formula	symmetry	theory	result
GaAl2BP4	Pmm2	SevenNet-l3i5 (machine-learned potential)	unit cell volume 141.6 Å³; number of atoms in the cell 8
Al₂GaN₃	P3̄m1, No. 164	PET-MAD-S 1.6 (machine-learned potential)	cell volume 51.66 Å³; number of formula units Z 1
YCoH6	R-3m	BLYP	cell volume (hexagonal axes, 24 atoms) 186.8 Å³
CoMn₃W₂	R3̄m, No. 166	PBEsol	volume of the conventional unit cell (hexagonal axes) 214.4 Å³; number of atoms in the cell 18; volume per atom 11.91 Å³
CdMgTe₄Zn₂	P3m1, No. 156	SevenNet-l3i5 (machine-learned potential)	conventional cell volume 260.4 Å³; number of formula units Z 1; volume per atom 32.56 Å³
Au₂Ta	P6/mmm, No. 191	optB86b-vdW	unit cell volume 51.49 Å³; number of atoms in the cell 3
CsCl-type LiPd	Pm-3m	LDA	unit cell volume (2 atoms) 24.22 Å³
Hf2SSe2Te	P3m1	r²SCAN+rVV10	unit cell volume 156.6 Å³; number of atoms in the cell 6